formula, space group, method, result, measured
LaScMgZn, "P4mm, no. 99", r2SCAN meta-GGA, energy above hull 60 meV/atom; cohesive energy 2.99 eV/atom; states at Fermi level 0.88 per eV per atom; unenhanced Sommerfeld coefficient 8.24 mJ/(mol K²); density 4.60 g/cm³, -
Y₆PtTe₂, "P-62m, no. 189", r2SCAN+rVV10, energy above hull 30 meV/atom; cohesive energy 5.16 eV/atom; states at Fermi level 0.80 per eV per atom; unenhanced Sommerfeld coefficient 16.92 mJ/(mol K²); density 6.74 g/cm³; formation energy with spin-orbit coupling -1.019 eV/atom, -
Sc₂Zr₂BiAs, "I4mm, no. 107", r2SCAN meta-GGA, energy above hull 87 meV/atom; cohesive energy 4.88 eV/atom; states at Fermi level 1.00 per eV per atom; unenhanced Sommerfeld coefficient 14.16 mJ/(mol K²); density 6.98 g/cm³; formation energy with spin-orbit coupling -0.770 eV/atom, -
A15 Nb₃Au, -, r2SCAN meta-GGA, energy above hull 5 meV/atom; cohesive energy 5.81 eV/atom; states at Fermi level 1.39 per eV per atom; unenhanced Sommerfeld coefficient 13.08 mJ/(mol K²); density 11.12 g/cm³; formation energy with spin-orbit coupling -0.162 eV/atom, Sommerfeld coefficient = 22.84 mJ/(mol K²) (A15)
KPb₂MnBr₈, "P2/m, no. 10", r2SCAN+U+rVV10, energy above hull 98 meV/atom; states at Fermi level 0.32 per eV per atom; unenhanced Sommerfeld coefficient 9.0 mJ/(mol K²); density 4.75 g/cm³; formation energy with spin-orbit coupling -1.044 eV/atom, -
ZrFeAl, "Amm2, no. 38", r2SCAN meta-GGA, energy above hull 9 meV/atom; cohesive energy 5.05 eV/atom; states at Fermi level 0.64 per eV per atom; unenhanced Sommerfeld coefficient 4.53 mJ/(mol K²); density 5.96 g/cm³, -
Hf₄CoC₂, "Cmcm, no. 63", r2SCAN meta-GGA, energy above hull 79 meV/atom; cohesive energy 7.19 eV/atom; states at Fermi level 0.35 per eV per atom; unenhanced Sommerfeld coefficient 5.74 mJ/(mol K²); density 12.59 g/cm³; formation energy with spin-orbit coupling -0.709 eV/atom, -
SrMg2RhZn, P4/mmm, r2SCAN meta-GGA, energy above hull 74 meV/atom; cohesive energy 2.70 eV/atom; states at Fermi level 0.46 per eV per atom; unenhanced Sommerfeld coefficient 5.45 mJ/(mol K²); density 4.18 g/cm³, -
BaNi₂Si₂, "Cmcm, no. 63", r2SCAN meta-GGA, energy above hull 0.0 meV/atom; cohesive energy 4.73 eV/atom; states at Fermi level 0.31 per eV per atom; unenhanced Sommerfeld coefficient 3.70 mJ/(mol K²); density 5.23 g/cm³, -
NaCeNiS₃, "Cmcm, no. 63", r2SCAN meta-GGA, energy above hull 84 meV/atom; cohesive energy 4.57 eV/atom; states at Fermi level 0.44 per eV per atom; unenhanced Sommerfeld coefficient 6.18 mJ/(mol K²); density 4.02 g/cm³, -
Sr2Au6Al3, R-3c, r2SCAN meta-GGA, energy above hull 0.0 meV/atom; cohesive energy 3.88 eV/atom; states at Fermi level 0.38 per eV per atom; unenhanced Sommerfeld coefficient 10.0 mJ/(mol K²); density 10.55 g/cm³; formation energy with spin-orbit coupling -0.718 eV/atom, -
YTiGe₃, "P6₃/mmc, no. 194", r2SCAN meta-GGA, energy above hull 34 meV/atom; cohesive energy 4.73 eV/atom; states at Fermi level 0.24 per eV per atom; unenhanced Sommerfeld coefficient 2.90 mJ/(mol K²); density 6.11 g/cm³, -
Sc₅Zr₄Ag, "P4/mmm, no. 123", r2SCAN meta-GGA, energy above hull 55 meV/atom; cohesive energy 4.59 eV/atom; states at Fermi level 1.06 per eV per atom; unenhanced Sommerfeld coefficient 24.9 mJ/(mol K²); density 5.04 g/cm³, -
AgZnGa2, Pmna, r2SCAN meta-GGA, energy above hull 106 meV/atom; cohesive energy 2.42 eV/atom; states at Fermi level 0.30 per eV per atom; unenhanced Sommerfeld coefficient 2.88 mJ/(mol K²); density 7.59 g/cm³, -
CaZn5Ga7, Imm2, r2SCAN meta-GGA, energy above hull 110 meV/atom; cohesive energy 2.33 eV/atom; states at Fermi level 0.30 per eV per atom; unenhanced Sommerfeld coefficient 9.2 mJ/(mol K²); density 6.39 g/cm³, -
Cu₂Au₇Al₂, "Immm, no. 71", r2SCAN meta-GGA, energy above hull 53 meV/atom; cohesive energy 3.69 eV/atom; states at Fermi level 0.26 per eV per atom; unenhanced Sommerfeld coefficient 6.8 mJ/(mol K²); density 14.44 g/cm³; formation energy with spin-orbit coupling -0.168 eV/atom, -
CaScMg2, P4/mmm, r2SCAN meta-GGA, energy above hull 59 meV/atom; cohesive energy 2.42 eV/atom; states at Fermi level 0.73 per eV per atom; unenhanced Sommerfeld coefficient 6.92 mJ/(mol K²); density 2.06 g/cm³, -
Mg₂Ir₃Sb, "P-3m1, no. 164", r2SCAN meta-GGA, energy above hull 50 meV/atom; cohesive energy 4.91 eV/atom; states at Fermi level 0.31 per eV per atom; unenhanced Sommerfeld coefficient 4.38 mJ/(mol K²); density 13.45 g/cm³; formation energy with spin-orbit coupling -0.323 eV/atom, -
Ti4CSb2P, P-3m1, r2SCAN meta-GGA, energy above hull 85 meV/atom; cohesive energy 5.17 eV/atom; states at Fermi level 0.68 per eV per atom; unenhanced Sommerfeld coefficient 12.80 mJ/(mol K²); density 6.05 g/cm³; formation energy with spin-orbit coupling -0.813 eV/atom, -
Mn3Be2Si4, C2/c, r2SCAN meta-GGA, energy above hull 47 meV/atom; cohesive energy 4.23 eV/atom; states at Fermi level 0.15 per eV per atom; unenhanced Sommerfeld coefficient 3.15 mJ/(mol K²); density 5.22 g/cm³, -
Hf₃Sn, "P6₃/mmc, no. 194", r2SCAN meta-GGA, energy above hull 36 meV/atom; cohesive energy 5.84 eV/atom; states at Fermi level 0.68 per eV per atom; unenhanced Sommerfeld coefficient 6.40 mJ/(mol K²); density 12.65 g/cm³; formation energy with spin-orbit coupling -0.253 eV/atom, -
CeEuF₆, "Fm-3m, no. 225", r2SCAN meta-GGA, energy above hull 90 meV/atom; cohesive energy 5.54 eV/atom; states at Fermi level 1.38 per eV per atom; unenhanced Sommerfeld coefficient 26.08 mJ/(mol K²); density 3.59 g/cm³, -
Y6GaSi2, Immm, r2SCAN meta-GGA, energy above hull 31 meV/atom; cohesive energy 4.71 eV/atom; states at Fermi level 0.64 per eV per atom; unenhanced Sommerfeld coefficient 13.59 mJ/(mol K²); density 4.72 g/cm³, -
HfZrAu₆, "Pmm2, no. 25", r2SCAN meta-GGA, energy above hull 0.0 meV/atom; cohesive energy 4.60 eV/atom; states at Fermi level 0.46 per eV per atom; unenhanced Sommerfeld coefficient 8.64 mJ/(mol K²); density 16.64 g/cm³; formation energy with spin-orbit coupling -0.553 eV/atom, -